TaRh2Al [P4/mmm] / HSEsol / volume of the unit cell 56.04 Å³ / number of atoms in the cell 4